1. C$_{15}$H$_{17}$N$_{3}$O$_{4}$ (P-1, triclinic): r²SCAN+rVV10 shifted to the HSE06 gap refractive index at 589 nm (at 46° from c) 1.50, refractive index at 589 nm (at 20° from b) 1.85, refractive index at 589 nm (at 42° from a) 2.09
2. Cs3MoSe3 (C2/m): r²SCAN+rVV10 shifted to the HSE06 gap refractive index at 589 nm (at 44° from c) 1.65, refractive index at 589 nm (along b) 2.24, refractive index at 589 nm (at 17° from a) 2.30